Computed values

Crystal & Symmetry & Theory & Unit-cell volume [Å³] & Number of atoms in the cell & Volume per atom [Å³] \\
\hline
Mg4Pt3Hg & P4/mmm & PET-OMat-S (machine-learned potential) & 135.7 & 8 & 16.96 \\